Computed values

formula, space group, system, lab value, method, result
SiC, P-6m2, -, "SiC (hexagonal, P63mc): linear thermal expansion coefficient 4.3 10⁻⁶/K (in the basal plane); SiC (phase not stated): Grüneisen parameter 0.76 (300 K), heat capacity 27.6 J/(mol K) (300 K); SiC (α (6H), P63mc): linear thermal expansion coefficient 4.2 10⁻⁶/K; SiC (α, hexagonal, P63mc): linear thermal expansion coefficient 4.8 10⁻⁶/K (single crystal, along c, 293 to 1073 K)", PBEsol, lowest zone-center optical phonon frequency (negative if imaginary) 161.4 cm^-1; directionally averaged linear coefficient of thermal expansion (CTE) at room temperature 2.106 10⁻⁶/K; basal-plane linear expansion coefficient α⊥ at room temperature 2.188 10⁻⁶/K; c-axis coefficient of thermal expansion (CTE) at room temperature 1.942 10⁻⁶/K; overall Grueneisen parameter (T = 300 K) 0.577; heat capacity at room temperature under constant pressure 28.78 J/(mol K)
211 MAX phase Lu2SnC, -, -, -, "a learned potential, quasi-harmonic to first order, at constant pressure, on a structure that the potential relaxed and DFT didn't", constant-pressure heat capacity at room temperature from a machine-learning potential 90.4 J/(mol K)
NaCo2As2, I4/mmm, element: Na, -, "PET-OMat, harmonic, on a structure that the potential relaxed and DFT didn't", "edge ratio ν_high/ν_low of the lowest-lying vibrational band gap predicted by an ML potential (1 for a gapless spectrum) 1; EZP (ML potential) 33.9 meV atom⁻¹; vibrational entropy at 298 K from a machine-learning potential 162.0 J/(mol K); MLIP-predicted mean sodium phonon frequency 120 cm^-1; average spring constant of sodium atoms from a machine-learned force field (MLFF) 20 N/m; 1D u_rms (Na, 0 K, ML potential) 0.0801 Å"
SrCd2Si2, I4/mmm, -, -, PBEsol, lowest zone-center optical phonon frequency (negative if imaginary) 41.66 cm^-1; directionally averaged linear coefficient of thermal expansion (CTE) at room temperature 17.41 10⁻⁶/K; overall Grueneisen parameter (T = 300 K) 1.781; heat capacity at room temperature under constant pressure 122.00 J/(mol K); S at 298.15 K 191.85 J/(mol K)
SnIr2Se2S, Pm, element: Sn, -, "a learned potential, harmonic, at constant volume, on a structure that the potential relaxed and DFT didn't", harmonic phonon heat capacity at 298 K calculated with a machine-learned potential 137.4 J/(mol K)
NaYS2, R-3m, at 1 GPa, -, PBEsol, lowest zone-center optical phonon frequency (negative if imaginary) 135.8 cm^-1; directionally averaged linear coefficient of thermal expansion (CTE) at room temperature 15.28 10⁻⁶/K; basal-plane linear expansion coefficient α⊥ at room temperature 11.24 10⁻⁶/K; c-axis coefficient of thermal expansion (CTE) at room temperature 23.37 10⁻⁶/K; overall Grueneisen parameter (T = 300 K) 1.346; heat capacity at room temperature under constant pressure 94.12 J/(mol K)
Ga3P2Sb, I-4m2, -, -, PET-OMAD-S (machine-learned potential), lowest zone-center optical phonon frequency (negative if imaginary) 63.90 cm^-1; directionally averaged linear coefficient of thermal expansion (CTE) at room temperature 4.582 10⁻⁶/K; overall Grueneisen parameter (T = 300 K) 0.542; heat capacity at room temperature under constant pressure 136.50 J/(mol K); S at 298.15 K 186.66 J/(mol K)
AlInSb2, P-4m2, -, -, PBEsol, directionally averaged linear coefficient of thermal expansion (CTE) at room temperature 4.572 10⁻⁶/K; overall Grueneisen parameter (T = 300 K) 0.539; heat capacity at room temperature under constant pressure 94.28 J/(mol K); S at 298.15 K 155.16 J/(mol K)